{"formula": "Ge₃Si", "sg": "P3m1", "case": "(0001)-plane biaxial strain: -4.5%", "xc": "Tersoff (force field)", "volume [Å³ per atom]": 20}
{"formula": "Mg₄ZnS₅", "sg": "C2/m", "case": "(100) slab, d_slab = 21.2 Å", "xc": "GGA-PBE", "surface electron affinity [eV]": 3.7}